Calculated properties

## V₂Nb₂CN₃ in P3m1, no. 156
PBEsol+DMFT results
Sommerfeld coefficient γ: 12.152 mJ/(mol K²)

## Ca₄Ni₄Al intermetallic in C2/m, no. 12
PBEsol+DMFT results
Sommerfeld coefficient γ: 14.409 mJ/(mol K²)

## SrRu2SiP in I4mm
PBEsol+DMFT results
Sommerfeld coefficient γ: 5.375 mJ/(mol K²)

## cubic Laves phase Co₂Nb
PBEsol+DMFT results
Sommerfeld coefficient γ: 14.019 mJ/(mol K²)
experimental value: Sommerfeld coefficient 18.9 mJ/(mol K²) (MgCu2 type)

## La₃Ni₂S₆ (lanthanum nickel sulfide) in I4/mmm, no. 139
PBEsol+DMFT results
Sommerfeld coefficient γ: 34.87 mJ/(mol K²)

## ZrCoAl₅ intermetallic in P4/mmm, no. 123
PBEsol+DMFT results
Sommerfeld coefficient γ: 5.635 mJ/(mol K²)

## AgCu₃Ni₄Co₄Al₄ in Immm, no. 71
PBEsol+DMFT results
Sommerfeld coefficient γ: 71.01 mJ/(mol K²)

## WTiNb2O8 in Cm
PBEsol+DMFT results
Sommerfeld coefficient γ: 8.53 mJ/(mol K²)

## Cr2FeGa in F-43m
PBEsol+DMFT results
Sommerfeld coefficient γ: 20.012 mJ/(mol K²)

## Ti₂ZrVGe₂ (titanium zirconium vanadium germanide) in P4̄m2, no. 115, -0.5% biaxial strain in the (001) plane
PBEsol+DMFT results
Sommerfeld coefficient γ: 18.300 mJ/(mol K²)

## FeIn in Pm-3m
PBEsol+DMFT results
Sommerfeld coefficient γ: 49.16 mJ/(mol K²)

## SrTiIr intermetallic in P4/nmm, no. 129
PBEsol+DMFT results
Sommerfeld coefficient γ: 8.985 mJ/(mol K²)

## NbMoRuCo in F-43m, -1.2% uniaxial strain along [111]
PBEsol+DMFT results
Sommerfeld coefficient γ: 18.252 mJ/(mol K²)

## WPdPt in Cmcm
PBEsol+DMFT results
Sommerfeld coefficient γ: 4.095 mJ/(mol K²)

## CrRuFeGa intermetallic in F4̄3m, no. 216
PBEsol+DMFT results
Sommerfeld coefficient γ: 28.888 mJ/(mol K²)

## Fe3Ir8 in C2/m
PBEsol+DMFT results
Sommerfeld coefficient γ: 54.23 mJ/(mol K²)

## Ru₃Cu₂Co₂ intermetallic in C2/m, no. 12
PBEsol+DMFT results
Sommerfeld coefficient γ: 37.002 mJ/(mol K²)

## NbTaSi₂P₂ in P4mm, no. 99
PBEsol+DMFT results
Sommerfeld coefficient γ: 3.084 mJ/(mol K²)

## Cu₃Ni intermetallic in P6₃/mmc, no. 194, on the lattice of Cu3Al
PBEsol+DMFT results
Sommerfeld coefficient γ: 7.488 mJ/(mol K²)

## MgTi2Co3 in P4/mmm
PBEsol+DMFT results
Sommerfeld coefficient γ: 21.576 mJ/(mol K²)

## Co8Sn in I4/mmm, (101) surface, 9.7 Å film
PBEsol+DMFT results
Sommerfeld coefficient γ: 218.88 mJ/(mol K²)

## Cr₅Ir intermetallic in P4/mmm, no. 123, -1% biaxial strain in the (100) plane
PBEsol+DMFT results
Sommerfeld coefficient γ: 27.942 mJ/(mol K²)

## Nb₄O₅ (niobium oxide) in P4₂/nmc, no. 137, -2.4% biaxial strain in the (110) plane
PBEsol+DMFT results
Sommerfeld coefficient γ: 4.338 mJ/(mol K²)

## YNb₂Al₄ intermetallic in I4/mmm, no. 139
PBEsol+DMFT results
Sommerfeld coefficient γ: 8.596 mJ/(mol K²)

## Sc₂RhZn intermetallic in Fm3̄m, no. 225
PBEsol+DMFT results
Sommerfeld coefficient γ: 6.368 mJ/(mol K²)

## hexagonal close-packed Nb
PBEsol+DMFT results
Sommerfeld coefficient γ: 3.788 mJ/(mol K²)
experimental value: Nb (bcc, Im-3m): Sommerfeld coefficient 7.79 mJ/(mol K²)

## RuCo₂Ni intermetallic in Cm, no. 8, at 4 GPa
PBEsol+DMFT results
Sommerfeld coefficient γ: 33.076 mJ/(mol K²)

## TiNb₂Mn₃ intermetallic in P4/mmm, no. 123, -0.5% uniaxial strain along [100]
PBEsol+DMFT results
Sommerfeld coefficient γ: 20.700 mJ/(mol K²)

## Ru₂CoCu intermetallic in P6̄m2, no. 187, (112̄0) facet, 3.9 Å film
PBEsol+DMFT results
Sommerfeld coefficient γ: 75.16 mJ/(mol K²)

## V₂Sn₂SSe₇ in P3m1, no. 156
PBEsol+DMFT results
Sommerfeld coefficient γ: 31.27 mJ/(mol K²)

## RbLiCuSe₂ (rubidium lithium copper selenide) in I4̄m2, no. 119
PBEsol+DMFT results
Sommerfeld coefficient γ: 7.020 mJ/(mol K²)

## TaNiGe in P-62m
PBEsol+DMFT results
Sommerfeld coefficient γ: 5.286 mJ/(mol K²)